Simulation summary

When rhombohedral Ga<sub>2</sub>O<sub>3</sub> (0001) on top of Pd (111) is calculated with r²SCAN+rVV10 (remark: this method missed its lab check), the film material's bulk static relative permittivity normal to the interface is 17.9 and the clamped-ion bulk permittivity of the film material in the film thickness direction is 3.95.